| compound | method | unit cell volume (8 atoms) [Å³] |
|---|---|---|
| calomel (mercurous chloride) | r2SCAN | 226.2 |